crystal  symmetry  case  functional  mean isomer shift against CaSnO3 or SnO2 [mm/s]
La4CoSn8  Pmm2  119Sn Mössbauer spectrum  r²SCAN  2.11
monoclinic Mn$_3$Sn$_5$Br$_{16}$  #8  Mössbauer signal from 119Sn nuclei  r2SCAN+rVV10  4.20
BaCu2Sn2  P4/nmm  119Sn Mössbauer spectrum  r²SCAN  2.01
monoclinic Ba$_3$In$_7$Sn$_4$  #12  Mössbauer signal from 119Sn nuclei  r²SCAN  2.24
tetragonal Nb$_4$Ni$_5$Sn$_5$  #82  Mössbauer signal from 119Sn nuclei  r²SCAN  1.58
monoclinic PdInSn$_3$  #12  Mössbauer signal from 119Sn nuclei  r²SCAN  2.54
Ca3Ga2Sn4  C2/m  119Sn Mössbauer spectrum  r²SCAN  2.05
monoclinic LaPtSn$_3$  #11  Mössbauer signal from 119Sn nuclei  r²SCAN  2.12